Simulation summary

Compound, Symmetry, Theory, Computed gap of one spin [eV]
Ce3Li3MnSe8, R-3m, HSE, 2.54
H2MnSe2, C2/m, HSE, 1.61
Ca3YTi4O12, Pm, HSE, 4.57
FeO6SnSr2, P4/mmm, HSE, 3.00
Am2BrF4, R-3m, HSE, 6.54